First-principles data

Within a learned potential, quasi-harmonic to first order, at constant pressure, on a structure that the potential relaxed and DFT didn't, NiMgLi₃O₂F₃ (#107) is found to have a heat capacity at constant pressure at 300 K by a learned potential of 205 J/(mol K).